Calculated properties

formula, symmetry, functional, result
InGaAs2, I-42d, r2SCAN+rVV10, volume at 300 K 25.30 Å³/atom; density at 300 K 5.49 g/cm³; static bulk modulus 67 GPa; bulk modulus at 0 K 66 GPa; bulk modulus at 300 K 65 GPa; heat capacity at constant pressure at 300 K 94.4 J/(mol K)
Ca₂Sn₂As₃, C2/m, r2SCAN+rVV10, energy above hull 87 meV/atom; cohesive energy 3.68 eV/atom; states at Fermi level 0.20 per eV per atom; unenhanced Sommerfeld coefficient 3.22 mJ/(mol K²); density 4.74 g/cm³; formation energy with spin-orbit coupling -0.740 eV/atom
NbAl, Fd-3m, PBEsol+DMFT, electronic heat capacity coefficient γ 3.466 mJ/(mol K²)
Ba₂LaWO₆, C2/m, r2SCAN+U, isochoric heat capacity (50 K) 61 J/(mol K); isochoric heat capacity (100 K) 121 J/(mol K); isochoric heat capacity (200 K) 184 J/(mol K); isochoric heat capacity (298 K) 212 J/(mol K); isochoric heat capacity (600 K) 238 J/(mol K); isochoric heat capacity (1000 K) 245 J/(mol K)
cubic Laves phase ZrCr₂, -, PBEsol+DMFT, electronic heat capacity coefficient γ 4.980 mJ/(mol K²)
ZrNb₂Ge, Cmcm, r2SCAN, energy above hull 28 meV/atom; cohesive energy 6.16 eV/atom; states at Fermi level 0.53 per eV per atom; unenhanced Sommerfeld coefficient 5.00 mJ/(mol K²); density 7.83 g/cm³
Sr₂Ir₃ZnGa₄, P-4m2, r2SCAN, energy above hull 67 meV/atom; cohesive energy 4.32 eV/atom; states at Fermi level 0.45 per eV per atom; unenhanced Sommerfeld coefficient 10.6 mJ/(mol K²); density 9.47 g/cm³; formation energy with spin-orbit coupling -0.530 eV/atom
Pd17In4Se4, I4/m, r2SCAN, energy above hull 21 meV/atom; cohesive energy 4.01 eV/atom; states at Fermi level 0.48 per eV per atom; unenhanced Sommerfeld coefficient 28.2 mJ/(mol K²); density 10.23 g/cm³